2H-SiC (space group P63mc) (started as wurtzite) was studied in DFT (LDA), where its total-energy difference E − E_P63mc equals 3.33 meV per atom.